Computed values

Within DFT-r2SCAN, Li4TeS (P4/mmm) is found to have a distance to the next valence band of 0.00 eV. LiHg2InS4 (I-42m, #121) was studied in r²SCAN+rVV10, where its bulk modulus equals 50 GPa.